When AuSbSe (space group Pm) is calculated with r2SCAN, the permittivity at 633 nm (ε1) is -2.2 and the permittivity at 633 nm (ε2) is 20. We ran r2SCAN+rVV10 on SnY8Ge3Te4 (space group R-3m) and found that its permittivity at 633 nm (ε1) is 5.7 and its permittivity at 633 nm (ε2) is 11. When Al2Ag5Mg (space group I4/mmm) is calculated with r2SCAN, the permittivity at 633 nm (ε1) is -8.1 and the permittivity at 633 nm (ε2) is 21. When BiLa4PS2 (space group P2/m) is calculated with r2SCAN+rVV10, the permittivity at 633 nm (ε1) is 6.5 and the permittivity at 633 nm (ε2) is 4.3. When TiPd3Zn (space group C2/c) is calculated with r2SCAN, the permittivity at 633 nm (ε1) is -0.89 and the permittivity at 633 nm (ε2) is 21. When Rh2HfMg (space group Fm-3m) is calculated with r2SCAN, the permittivity at 633 nm (ε1) is -6.8 and the permittivity at 633 nm (ε2) is 8.7. When In3AgLa4 (space group P4/mmm) is calculated with r2SCAN, the permittivity at 633 nm (ε1) is -3.8 and the permittivity at 633 nm (ε2) is 24. We ran r2SCAN on Zn2MgY6 (space group Immm) and found that its permittivity at 633 nm (ε1) is -7.0 and its permittivity at 633 nm (ε2) is 13. We ran r2SCAN on Cr6GaSi (space group Pm-3) and found that its permittivity at 633 nm (ε1) is 4.8 and its permittivity at 633 nm (ε2) is 28. When TaInNiSe3 (space group P21/m) is calculated with r2SCAN, the permittivity at 633 nm (ε1) is 13 and the permittivity at 633 nm (ε2) is 9.1. We ran r2SCAN on CuPd3Nb2 (space group P4/mmm) and found that its permittivity at 633 nm (ε1) is -11 and its permittivity at 633 nm (ε2) is 23. We ran r2SCAN on Ir3RhY2Si4 (space group P-4m2) and found that its permittivity at 633 nm (ε1) is 2.0 and its permittivity at 633 nm (ε2) is 16. When Al2In4Sr3 (space group C2/m) is calculated with r2SCAN, the permittivity at 633 nm (ε1) is 2.5 and the permittivity at 633 nm (ε2) is 29. We ran r2SCAN on In2Au3Sb (space group Cmcm) and found that its permittivity at 633 nm (ε1) is -22 and its permittivity at 633 nm (ε2) is 21. We ran r2SCAN on Sn2Au2PdMg5 (space group P4/mbm) and found that its permittivity at 633 nm (ε1) is -23 and its permittivity at 633 nm (ε2) is 15. We ran r2SCAN on Al3Sr2Ge (space group R-3m) and found that its permittivity at 633 nm (ε1) is -11 and its permittivity at 633 nm (ε2) is 19. When Zn2PtMg (space group Pmmn) is calculated with r2SCAN, the permittivity at 633 nm (ε1) is -13 and the permittivity at 633 nm (ε2) is 12. When GaZnAuPd (space group F-43m) is calculated with r2SCAN, the permittivity at 633 nm (ε1) is -6.9 and the permittivity at 633 nm (ε2) is 3.2. We ran r2SCAN on Sr2ZrPt4Sn3 (space group P-4m2) and found that its permittivity at 633 nm (ε1) is -1.6 and its permittivity at 633 nm (ε2) is 9.9. We ran r2SCAN on RhRuBaGe2 (space group I-4m2) and found that its permittivity at 633 nm (ε1) is 4.9 and its permittivity at 633 nm (ε2) is 14. We ran r2SCAN on FeSmB4 (space group Pbam) and found that its permittivity at 633 nm (ε1) is 4.8 and its permittivity at 633 nm (ε2) is 16. We ran r2SCAN on Rh2NiLa2Si3 (space group Amm2) and found that its permittivity at 633 nm (ε1) is 2.2 and its permittivity at 633 nm (ε2) is 15. When Pd2AuTe3 (space group P-3m1) is calculated with r2SCAN, the permittivity at 633 nm (ε1) is -12 and the permittivity at 633 nm (ε2) is 30. When Ga4Au3NiY2 (space group P-4m2) is calculated with r2SCAN, the permittivity at 633 nm (ε1) is -5.0 and the permittivity at 633 nm (ε2) is 15. We ran r2SCAN on V4BC2 (space group Cmcm) and found that its permittivity at 633 nm (ε1) is -0.07 and its permittivity at 633 nm (ε2) is 22. When SrRuIrSi2 (space group I-4m2) is calculated with r2SCAN, the permittivity at 633 nm (ε1) is 3.9 and the permittivity at 633 nm (ε2) is 15. We ran r2SCAN on Ta3SnS6 (space group P63/mcm) and found that its permittivity at 633 nm (ε1) is 12 and its permittivity at 633 nm (ε2) is 8.2. We ran r2SCAN on Au3AgBa2Ge4 (space group P-4m2) and found that its permittivity at 633 nm (ε1) is -3.8 and its permittivity at 633 nm (ε2) is 12. We ran r2SCAN on BaNiIr2 (space group R-3m) and found that its permittivity at 633 nm (ε1) is -2.8 and its permittivity at 633 nm (ε2) is 16. We ran r2SCAN on SnAgRh2 (space group Fm-3m) and found that its permittivity at 633 nm (ε1) is -5.5 and its permittivity at 633 nm (ε2) is 18. When Y6C2OSe3 (space group C2/m) is calculated with r2SCAN, the permittivity at 633 nm (ε1) is 6.6 and the permittivity at 633 nm (ε2) is 3.9. We ran r2SCAN on NiAs-type ZrTe (space group P63/mmc) and found that its permittivity at 633 nm (ε1) is 0.30 and its permittivity at 633 nm (ε2) is 17.